Computed values

r2SCAN+U+rVV10 gives NiRuCl6 (R-3) a ρ_calc of 3.84 g/cc and an energy relative to competing phases of 77 meV per atom.

DFT-r2SCAN gives CaYRu4 (F-43m) a ρ_calc of 8.26 g/cc.